K2Mn(SO4)2·2H2O (space group P-1) by revTPSS => spin magnetic moment μS on the manganese atom 4.22 μB